{"compound": "YMgZn2", "space_group": "Fm-3m, cubic", "method": "DFT (r2SCAN)", "CIE 1976 lightness": 72, "a*": 3, "b* coordinate in CIELAB colour space": -15, "CIE 1976 a,b chroma": 15}
{"compound": "VMnGa", "space_group": "P63/mmc, hexagonal", "method": "DFT (r2SCAN)", "CIE 1976 lightness": 77, "a*": -1, "b* coordinate in CIELAB colour space": 5, "CIE 1976 a,b chroma": 5}
{"compound": "Zr5O2N", "space_group": "C2/c, monoclinic", "method": "DFT (r2SCAN)", "CIE 1976 lightness": 75, "a*": -1, "b* coordinate in CIELAB colour space": 5, "CIE 1976 a,b chroma": 5}